Calculated properties

Crystal; Symmetry; Functional; Result
Ga4ZnPt4Si3; #111; DFT-r2SCAN; cell volume V (Z = 1) 200.8 Å³
Ga2Sb4N3As3; #25; DFT-PBEsol; "unit cell volume 234.6 Å³; number of atoms in the cell 12"
SrAu2Se2; C2/c; DFT-PBEsol; "volume of the conventional unit cell (Z = 4) 492.9 Å³; volume per atom 24.64 Å³"
U3O8; Cmmm; CHGNet 0.3.0 (machine-learned potential); "conventional cell volume 338.7 Å³; number of formula units Z 2"
WSbI; #186; r2SCAN+rVV10; cell volume (6 atoms) 152.3 Å³
ZrAl2O5; #15; DFT-r2SCAN; unit cell volume (32 atoms) 327.7 Å³
GaZnIr; #189; DFT-r2SCAN; "unit-cell volume 131.0 Å³; number of atoms in the cell 9"
HfScI6; #148; r2SCAN+rVV10; "unit cell volume (hexagonal axes) 972.2 Å³; number of atoms in the cell 24"
ZnS2C2Te6F6; #148; rev-vdW-DF2; "volume of the conventional unit cell (hexagonal axes) 1169 Å³; number of atoms in the cell 51"
RhAg2Ru3Mo2; #38; r2SCAN+SOC; "cell volume 236.4 Å³; number of atoms in the cell 16"
CsO3Br; R3m; MACE-MPA-0+D3(BJ) (machine-learned potential); "volume of the unit cell (hexagonal axes) 314.2 Å³; number of atoms in the cell 15"
Cr2P; #62; DFT-r2SCAN; unit cell volume (Z = 4) 153.5 Å³
spinel Sc2ZnS4; -; DFT-r2SCAN; conventional cell volume (Z = 8) 1155 Å³
Ba2TiMoO6; P4/mmm; DFT-r2SCAN; "unit cell volume 130.6 Å³; number of atoms in the cell 10"
BiTe2; P-1; rVV10; cell volume V (Z = 2) 215.4 Å³
Al6NP4As; #156; BEEF-vdW; "volume of the unit cell 234.3 Å³; number of formula units Z 1"
CaO; -; MACE-MPA-0 (machine-learned potential); volume of the conventional unit cell (8 atoms) 112.8 Å³
FeNbV2O8; Immm; r2SCAN+U; "volume of the unit cell 251.5 Å³; number of atoms in the cell 24; volume per atom 10.48 Å³"
Zn2MnBa2As2O2; #139; DFT-r2SCAN; "unit cell volume 347.6 Å³; number of formula units Z 2; volume per atom 19.31 Å³"
V2Cu; Fmmm; DFT-PBEsol; cell volume V (12 atoms) 148.5 Å³
CoNa2O3; #36; DFT-r2SCAN; "volume of the conventional unit cell 335.3 Å³; number of formula units Z 4"
KBi5S8; C2/m; DFT-HSE06; cell volume (Z = 2) 812.3 Å³
zinc-blende SiGe; #216; CHGNet 0.3.0 (machine-learned potential); "unit cell volume 177.0 Å³; number of formula units Z 4"
Ga5InAs5Sb; #156; r2SCAN+SOC; volume of the conventional unit cell (Z = 1) 296.6 Å³